* N₄SiSnZn₂ (Pc): r²SCAN total magnetic moment 0.00 μB per formula unit
* AsSbTe₃ (P-3m1): rev-vdW-DF2 total spin moment 0.00 μB/formula unit
* Ba₈CuMo₃O₂₄Y₄ (I4/mmm): r2SCAN+U+rVV10 net magnetic moment 0.00 μB/formula unit
* Mo₁₃Ti₃ (Amm2): r²SCAN total spin moment 0.00 μB/formula unit